Compound  Space group  System  Functional  Result
MgCdZn2O4  Cmmm  point defect N_O (next to 2 Cd, 2 Mg and 2 Zn), 1 out of 16  HSE  calculated HOMO-LUMO energy gap ΔEHL 1.240 eV; total spin magnetic moment of the cell 1 μ_B; largest atomic spin magnetic moment 0.636 μ_B
BaSr3Zr4O12  Pm  conduction electrons  r²SCAN + spin-orbit coupling  peak relaxation-time-normalized power factor at 300 K 13 ×10¹⁰ W/(m K² s); peak relaxation-time-normalized power factor at 600 K 42 ×10¹⁰ W/(m K² s); peak relaxation-time-normalized power factor at 900 K 74 ×10¹⁰ W/(m K² s)
CaYCuS3  Pnma  -  r²SCAN shifted to the HSE06 gap  calculated absorption onset energy minus bandgap 0.18 eV; direct-transition absorption onset at α = 10 × 10⁴ cm⁻¹ 3.20 eV; α_dir(589 nm) 0.015 per μm; theoretical maximum power conversion efficiency of a 0.5 μm thick solar cell from direct absorption 15.4 %
Hg5Sb2Br5  P-1  -  r²SCAN+rVV10  per-atom electron population of the occupied Hg(5d) states 10; mean energy of the filled mercury 5d states measured from the Fermi level -6.74 eV; per-atom electron population of the occupied Sb(5s) states 1.9; mean energy of the filled antimony 5s states measured from the Fermi level -9.35 eV; per-atom electron population of the occupied Sb(5p) states 3.1; mean energy of the filled antimony 5p states measured from the Fermi level -3.65 eV
AuSc4TeSe2  P2/m  -  r²SCAN  CIELAB lightness L* 70; a* -4; b* coordinate in CIELAB colour space 21; C*ab 21
MgZnSe2  Cm  point defect Al_Zn, 2a position (0.75, 0, 0.25), optimal growth conditions for forming this defect  r²SCAN+rVV10 with HSE06 band edges  formation energy with the Fermi level at midgap -0.37 eV
NbTcAl  P4/nmm  -  r²SCAN with the coupling to phonons  r2SCAN Sommerfeld coefficient 3.51 mJ/(mol K²)
(10-10)-oriented Er3CuAl3Ge2 surface  P-62m  -  r²SCAN  surface formation energy 1.22 J/m²